HfZr3N4 [P-6m2], spin-orbit: if heavy | the bands' velocities (r²SCAN, with PBEsol's spin-orbit correction) | Drude plasma frequency from r2SCAN, SOC-corrected where applicable: 2.80 eV